Calculated properties

La2RuAl (space group Cm) by r2SCAN => N_5d(E_F) of La in states/(eV·La atom) 0.87, N_4f(E_F) of La in states/(eV·La atom) 0.074, N_4d(E_F) of Ru in states/(eV·Ru atom) 0.46, N_3p(E_F) of Al in states/(eV·Al atom) 0.41